Calculated properties

| formula | symmetry | method | remark | result |
|---|---|---|---|---|
| BaSrMnTeO6 | F-43m | GGA-PBEsol | not the ground state | net moment 4.99 μB/formula unit |
| Co3C | R-3c | r²SCAN | another spin order may be lower | total magnetic moment 3.84 μB per formula unit |
| Nd2Ir3Pt | R-3m, No. 166 | LDA+U | another spin order may be lower | total spin moment per formula unit 6.13 μB |
| Cs2Al2U3O13 | R-3m | r²SCAN+U | - | M_tot per f.u. 0.00 Bohr magnetons |
| Ti2Pt6B | Fm-3m, No. 225 | TPSS | another spin order may be lower | total magnetic moment 2.74 μB per formula unit |
| Sr3NiO4 | I-43m | r²SCAN+U | the magnetic order is undecided | total magnetic moment 2.0 μB/formula unit |
| Sr3Ti2Ge(BO3)6 | P-1, No. 2 | r²SCAN | - | total magnetic moment per formula unit 0.00 μB |
| YBi2Cu2O4Se2 | I4/mmm, No. 139 | r²SCAN+rVV10 | - | net magnetic moment 0.00 μB/formula unit |
| Ba2AuP | I41/amd, No. 141 | r²SCAN+rVV10 | - | magnetic moment 0.00 μB per formula unit |
| MgFe4(PO4)4 | Pm | r²SCAN+U | - | total spin moment 2.0 μB per formula unit |
| Ba2CaZr2O7 | Cc | r²SCAN | - | net moment per formula unit 0.00 μB |
| PtAg2 | Immm, No. 71 | r²SCAN | - | magnetic moment 0.00 μB/formula unit |
| NaAu2Sn | P63/mmc | r²SCAN | - | magnetic moment per formula unit 0.00 μB |
| CrGa4 | Immm | LDA (VWN) | not the ground state | total magnetic moment 1.81 μB per formula unit |
| antifluorite Be2Si | - | r²SCAN | - | net magnetic moment 0.00 μB per formula unit |
| KFeTi2O6 | C2/c | r²SCAN+U | - | total spin moment 0.00 μB/formula unit |
| Pb2TeO6 | P312, No. 149 | r²SCAN+rVV10 | - | net moment 0.00 μB/formula unit |
| Ni2ZrAl | Fm-3m, No. 225 | BEEF-vdW | - | total magnetic moment 0.00 μB per formula unit |
| Li5Mg2N3 | R3m, No. 160 | r²SCAN | - | net moment per formula unit 0.00 μB |
| Ni3SeO5 | R3, No. 146 | PBEsol+U+SOC | another spin order may be lower | magnetic moment 6.03 μB per formula unit |
| CoPd3Fe2 | Amm2, No. 38 | WC | another spin order may be lower | magnetic moment per formula unit 8.51 μB |
| Sr3Cr2O8 | C2 | r²SCAN | - | magnetic moment 2.00 μB/formula unit |
| BaSrMgWO6 | F-43m, No. 216 | r²SCAN | - | magnetic moment 0.00 μB/formula unit |
| Cd2Te3I2Br2 | P-3m1, No. 164 | r²SCAN+D4 | - | magnetic moment 0.00 μB/formula unit |